[r²SCAN] Ba2LaAuO6 in Fm-3m: Ba 5p orbital occupancy per atom = 5.9, barium 5p band centre (filled states only, valence band top at zero) = -10.92 eV, La 5d orbital occupancy per atom = 1.4, lanthanum 5d band centre (filled states only, valence band top at zero) = -2.38 eV, La 4f orbital occupancy per atom = 0.3, lanthanum 4f band centre (filled states only, valence band top at zero) = -1.25 eV
[r2SCAN+U] orthorhombic PrMnO3: Pr 5d orbital occupancy per atom = 1.2, band center ε_5d − E_F of occupied Pr states = -4.25 eV, Mn 3d orbital occupancy per atom = 4.9, band center ε_3d − E_F of occupied Mn states = -4.29 eV, O 2p orbital occupancy per atom = 5.0, band center ε_2p − E_F of occupied O states = -3.79 eV
[r²SCAN] Mg2NiRuSb2 in Ibam: Ni 3d orbital occupancy per atom = 9.0, band center ε_3d − E_F of occupied Ni states = -1.99 eV, Ru 4d orbital occupancy per atom = 7.8, band center ε_4d − E_F of occupied Ru states = -2.44 eV, Sb 5s orbital occupancy per atom = 1.7, band center ε_5s − E_F of occupied Sb states = -10.20 eV
[r²SCAN] La4AlSi in R3m: Si 3p orbital occupancy per atom = 2.8, band center ε_3p − E_F of occupied Si states = -1.84 eV
[r²SCAN] Ca6Si2O in P21/c: Si 3p orbital occupancy per atom = 4.4, silicon 3p band centre (filled states only, valence band top at zero) = -1.52 eV, O 2p orbital occupancy per atom = 5.4, oxygen 2p band centre (filled states only, valence band top at zero) = -5.02 eV
[r²SCAN] Ca2GaGe in Amm2: Ge 4p orbital occupancy per atom = 3.7, band center ε_4p − E_F of occupied Ge states = -1.92 eV
[r²SCAN] Ce4NpS10 in I4/m: S 3p orbital occupancy per atom = 4.4, sulfur 3p band centre (filled states only, valence band top at zero) = -1.83 eV
[r²SCAN] Sr2Zr3O8 in C2/m: Zr 4d orbital occupancy per atom = 1.8, zirconium 4d band centre (filled states only, valence band top at zero) = -2.49 eV, O 2p orbital occupancy per atom = 5.0, oxygen 2p band centre (filled states only, valence band top at zero) = -1.50 eV
[r2SCAN+U] K2Ni(H2P2O7)2·2H2O in P-1: P 3p orbital occupancy per atom = 1.1, phosphorus 3p band centre (filled states only, valence band top at zero) = -5.50 eV, O 2p orbital occupancy per atom = 5.0, oxygen 2p band centre (filled states only, valence band top at zero) = -3.19 eV
[r²SCAN] Sr2CoCuSn4 in Amm2: Sn 5p orbital occupancy per atom = 3.2, band center ε_5p − E_F of occupied Sn states = -2.53 eV
[r²SCAN] LaNi3CuAl in P2/m: La 5d orbital occupancy per atom = 2.5, band center ε_5d − E_F of occupied La states = -2.79 eV, La 4f orbital occupancy per atom = 0.2, band center ε_4f − E_F of occupied La states = -1.99 eV, Ni 3d orbital occupancy per atom = 8.9, band center ε_3d − E_F of occupied Ni states = -1.84 eV
[r2SCAN+rVV10] Na2Ba2BiSb in P-6m2: Sb 5s orbital occupancy per atom = 1.8, antimony 5s band centre (filled states only, valence band top at zero) = -8.37 eV, Sb 5p orbital occupancy per atom = 4.9, antimony 5p band centre (filled states only, valence band top at zero) = -1.51 eV
[r2SCAN+U] YNi3Co4O12 in Im-3: Y 4d orbital occupancy per atom = 1.1, yttrium 4d band centre (filled states only, valence band top at zero) = -3.47 eV, Ni 3d orbital occupancy per atom = 8.0, nickel 3d band centre (filled states only, valence band top at zero) = -3.85 eV, Co 3d orbital occupancy per atom = 7.1, cobalt 3d band centre (filled states only, valence band top at zero) = -2.66 eV
[r²SCAN] Ta4Nb2In3C3 in C2/c: In 5p orbital occupancy per atom = 2.2, band center ε_5p − E_F of occupied In states = -3.66 eV, C 2p orbital occupancy per atom = 3.2, band center ε_2p − E_F of occupied C states = -5.18 eV
[r2SCAN+rVV10] KNa2TlCl4 in P2/m: K 3p orbital occupancy per atom = 6.0, potassium 3p band centre (filled states only, valence band top at zero) = -12.13 eV, Tl 6s orbital occupancy per atom = 1.9, thallium 6s band centre (filled states only, valence band top at zero) = -3.14 eV, Tl 6p orbital occupancy per atom = 0.8, Cl 3p orbital occupancy per atom = 5.7
[r2SCAN+U+rVV10] K3Tl3CrBr8 in C2/m: K 3p orbital occupancy per atom = 6.0, potassium 3p band centre (filled states only, valence band top at zero) = -13.36 eV, Tl 6s orbital occupancy per atom = 1.9, thallium 6s band centre (filled states only, valence band top at zero) = -4.44 eV, Tl 6p orbital occupancy per atom = 0.8, Cr 3d orbital occupancy per atom = 4.6
[r²SCAN] Na2ScSbS4 in Imma: Sc 3d orbital occupancy per atom = 1.6, Sb 5s orbital occupancy per atom = 1.9, antimony 5s band centre (filled states only, valence band top at zero) = -8.01 eV, Sb 5p orbital occupancy per atom = 2.2, S 3p orbital occupancy per atom = 4.9, sulfur 3p band centre (filled states only, valence band top at zero) = -2.80 eV
[r²SCAN] CuAlO(AsO4) in P21/c: Cu 3d orbital occupancy per atom = 9.2, copper 3d band centre (filled states only, valence band top at zero) = -1.66 eV, Al 3p orbital occupancy per atom = 0.7, aluminum 3p band centre (filled states only, valence band top at zero) = -4.25 eV, As 4s orbital occupancy per atom = 0.5, arsenic 4s band centre (filled states only, valence band top at zero) = -9.50 eV
[r2SCAN+rVV10] CsAgTiTe3 in P21/m: Te 5s orbital occupancy per atom = 1.8, tellurium 5s band centre (filled states only, valence band top at zero) = -11.29 eV, Te 5p orbital occupancy per atom = 4.7, tellurium 5p band centre (filled states only, valence band top at zero) = -2.68 eV
[r²SCAN] Fe5Co6Rh in Cmmm: Fe 3d orbital occupancy per atom = 6.6, band center ε_3d − E_F of occupied Fe states = -3.42 eV, Co 3d orbital occupancy per atom = 7.7, band center ε_3d − E_F of occupied Co states = -2.93 eV, Rh 4d orbital occupancy per atom = 8.4, band center ε_4d − E_F of occupied Rh states = -3.43 eV
[r²SCAN] Zn3B7O13Cl in F-43c: Cl 3p orbital occupancy per atom = 5.7, chlorine 3p band centre (filled states only, valence band top at zero) = -0.58 eV
[r²SCAN] IrPtGe4 in I41/amd: Ge 4p orbital occupancy per atom = 2.5, band center ε_4p − E_F of occupied Ge states = -4.34 eV
[r²SCAN] LaPd2H3 in Cc: H 1s orbital occupancy per atom = 1.2, hydrogen 1s band centre (filled states only, valence band top at zero) = -5.06 eV
[r2SCAN+rVV10] RbAuBr3 in C2/m: Rb 4p orbital occupancy per atom = 6.0, rubidium 4p band centre (filled states only, valence band top at zero) = -10.10 eV, Au 5d orbital occupancy per atom = 9.4, gold 5d band centre (filled states only, valence band top at zero) = -3.38 eV, Br 4p orbital occupancy per atom = 5.5, bromine 4p band centre (filled states only, valence band top at zero) = -2.31 eV